First-principles data

## HgCsSiTe$_3$ [C2/m]
r2SCAN+rVV10 results
magnetic moment per formula unit: 0.00 μB